{"formula": "AuY2S", "sg": "Cmcm", "xc": "DFT (r2SCAN)", "bulk resistivity times mean free path along the axis where the product is largest [×10⁻¹⁶ Ω m²]": 59.8}
{"formula": "CuErSi", "sg": "P6_3/mmc", "xc": "DFT (r2SCAN)", "bulk resistivity times mean free path along the axis where the product is largest [×10⁻¹⁶ Ω m²]": 63.6}
{"formula": "Sc6Ge2Se3S", "sg": "C2/m", "xc": "DFT (r2SCAN)", "bulk resistivity times mean free path along the axis where the product is largest [×10⁻¹⁶ Ω m²]": 27.2}
{"formula": "AgBa8N2", "sg": "C2/m", "xc": "r2SCAN+rVV10", "bulk resistivity times mean free path along the axis where the product is largest [×10⁻¹⁶ Ω m²]": 97.6, "degree of transport spin polarisation [%]": 13}